Calculated properties

PBEsol predicts that InAl6 (C2/m) has a volume of the conventional unit cell of 246.8 Å³, a number of atoms in the cell of 14 and a volume per atom of 17.63 Å³.